rhombohedral La2AsTe (R3m, No. 160) by DFT-PBEsol → lowest optical phonon at the zone centre (negative if imaginary) 98.03 cm⁻¹, resistivity from phonons at 300 K (in the basal plane) 43.19 μΩ cm, resistivity from phonons at 300 K (along c) 161.6 μΩ cm, electron-phonon coupling constant λ 0.314, electrons' mean free path at 300 K 4.604 nm